Simulation summary

Formula, Space group, Method, Result
GaNi8Y3, #160, r²SCAN, energy above hull (E_hull) 56 meV/atom; atomization energy per atom 4.74 eV atom⁻¹; electronic DOS g(E_F) 0.77 per eV per atom; unenhanced Sommerfeld coefficient γ 21.8 mJ/(mol K²); density 7.78 g cm⁻³
Pt3Pd8Mg2, #2, r²SCAN, energy above hull (E_hull) 32 meV/atom; atomization energy per atom 4.43 eV atom⁻¹; electronic DOS g(E_F) 1.23 per eV per atom; unenhanced Sommerfeld coefficient γ 37.7 mJ/(mol K²); density 12.55 g cm⁻³; formation enthalpy with spin-orbit coupling -0.325 eV atom⁻¹